Simulation summary

Calculations on BiSb3Se4Te2 (space group Cm) with r²SCAN+D3(BJ) yield a harmonic average of the effective mass of holes over crystal directions of 0.395 m0. With r2SCAN, we obtain for La2InAl3 (space group Fmmm) a L* value of 74, a redness (a*) of 1, a CIE b* of -2 and a CIELAB chroma of 2.